DFT results

Crystal & Space group & Functional & Result \\
\hline
PdGa on CdTe(110) & - & r2SCAN meta-GGA & interfacial energy γ 0.99 J/m² \\
KSrUCl$_{6}$ & No. 163 & r2SCAN+U & mean K Bader volume 22.9 Å³; mean Sr Bader volume 19.1 Å³; mean U Bader volume 21.9 Å³; mean Cl Bader volume 38.7 Å³ \\